AM05 predicts that W2TaN3 in No. 189 has a unit-cell volume (Z = 1) of 61.01 Å³.
SevenNet-l3i5 (machine-learned potential) predicts that NiRu5Si6 in No. 12 has a volume of the unit cell (24 atoms) of 302.8 Å³ and a volume per atom of 12.62 Å³.
r2SCAN predicts that Au5Mn in No. 189 has a unit cell volume of 103.5 Å³, a number of formula units Z of 1 and a volume per atom of 17.25 Å³.
r2SCAN predicts that SnZnAs2 in No. 25 has a conventional cell volume of 101.0 Å³ and a number of atoms in the cell of 4.
r2SCAN predicts that BeCd3S2Te2 in No. 160 has a cell volume (hexagonal axes) of 646.4 Å³, a number of atoms in the cell of 24 and a volume per atom of 26.93 Å³.
PBEsol predicts that CuRbCs4O2S in No. 123 has a cell volume V of 298.3 Å³, a number of formula units Z of 1 and a volume per atom of 33.15 Å³.
r²SCAN+rVV10 predicts that GaZnYLaGeAsO2 in No. 160 has a unit cell volume (hexagonal axes) of 443.8 Å³, a number of formula units Z of 3 and a volume per atom of 18.49 Å³.
HSE06 gives PdAu5Zn4 in Cmmm a unit cell volume of 317.2 Å³ and a number of formula units Z of 2.
HSE06 gives Al7GeV7BO28 in P1 a cell volume V (Z = 1) of 491.5 Å³.
HSE06 gives Ga2Al3Zn3 in No. 166 (remark: doubtful: it relaxed to a cell whose proportions differ from the given one's by over 8%) a volume of the conventional unit cell (hexagonal axes) of 389.1 Å³ and a number of atoms in the cell of 24.
BLYP gives Al3Ni2Y in No. 191 a volume of the unit cell (Z = 1) of 99.02 Å³.
r²SCAN+U gives RuFeCaO4 in No. 59 a unit cell volume of 341.3 Å³ and a number of formula units Z of 4.
r2SCAN gives SiO2 in Ia-3 a unit-cell volume (Z = 16) of 603.8 Å³.
r2SCAN gives Zn16AuHo2 in No. 160 a unit cell volume (hexagonal axes) of 882.9 Å³ and a number of atoms in the cell of 57.
r²SCAN+rVV10 predicts that ThLaPSe3 in No. 11 has a conventional cell volume of 295.1 Å³, a number of formula units Z of 2 and a volume per atom of 24.59 Å³.
r²SCAN+U predicts that CuAg2O4 in No. 14 has a unit-cell volume (Z = 2) of 166.5 Å³ and a volume per atom of 11.89 Å³.
MACE-MPA-0 (machine-learned potential) predicts that SnSc4SiO4 in No. 65 has a unit cell volume of 332.8 Å³ and a number of formula units Z of 2.
r2SCAN gives K2SnO6H6 in No. 148 a cell volume (hexagonal axes) of 468.9 Å³ and a number of formula units Z of 3.
r2SCAN gives LuRh6Ge4 in P-6m2 a conventional cell volume (11 atoms) of 167.5 Å³ and a volume per atom of 15.23 Å³.
r2SCAN predicts that Hf5O2N5 in No. 12 has a cell volume V (Z = 2) of 278.6 Å³ and a volume per atom of 11.61 Å³.
PET-MAD-S 1.6 (machine-learned potential) predicts that In3ZnAu2Y2Ca in No. 44 has a cell volume V of 819.9 Å³ and a number of atoms in the cell of 36.
PBEsol predicts that Ga3Ta5 in No. 140 has a unit cell volume of 526.8 Å³ and a number of atoms in the cell of 32.
r2SCAN predicts that half-Heusler SnCuMg has a volume of the conventional unit cell (12 atoms) of 235.8 Å³.
r2SCAN gives PbSrCl4 in No. 123 a volume of the conventional unit cell (Z = 1) of 171.3 Å³.